- monoclinic Ge2Si [C2/m, No. 12]: PET-OMAD-S (machine-learned potential) unit cell volume 260.6 Å³, number of formula units Z 4
- rhombohedral CoMgO6Sn2 [R3, No. 146]: r2SCAN meta-GGA unit cell volume (hexagonal axes) 339.6 Å³, number of atoms in the cell 30
- VSnSe4 [P-1]: r2SCAN+rVV10 unit-cell volume (Z = 1) 140.3 Å³
- Eu2Rh5B4 [Fmmm]: r2SCAN meta-GGA cell volume V 613.4 Å³, number of formula units Z 4
- rhombohedral copper tantalum nitride [R-3m, No. 166]: SevenNet-0 (machine-learned potential) unit cell volume (hexagonal axes, Z = 3) 129.7 Å³, volume per atom 10.81 Å³
- tetragonal HfMoPdTi [P4mm, No. 99]: GAM volume of the conventional unit cell 69.14 Å³, number of atoms in the cell 4, volume per atom 17.28 Å³
- monoclinic Cd6S3Se2Te [P2/m, No. 10]: PET-OMat-S (machine-learned potential) volume of the unit cell 291.2 Å³, number of formula units Z 1
- trigonal Pt2S4Se2Sn [P3m1, No. 156]: r2SCAN+rVV10 unit cell volume 189.4 Å³, number of atoms in the cell 9
- tetragonal Au2B2CLu [I4/mmm, No. 139]: PW91 unit cell volume 166.9 Å³, number of formula units Z 2, volume per atom 13.91 Å³
- tetragonal ordered RbBr0.5I0.5 [P4/mmm, No. 123]: r2SCAN meta-GGA cell volume 185.8 Å³, number of atoms in the cell 4
- CaRu2GeP [Fmm2]: DFT-LDA unit cell volume 326.9 Å³, number of atoms in the cell 20
- YCu2Ge2 [I4/mmm]: DFT (PBEsol) conventional cell volume (10 atoms) 163.4 Å³